Calculated properties

[r2SCAN+rVV10] Nb2CSb2 in R-3m: E_form = -0.40 eV atom⁻¹
[r2SCAN+rVV10] Ca3BiP in Pm-3m: E_form = -1.14 eV atom⁻¹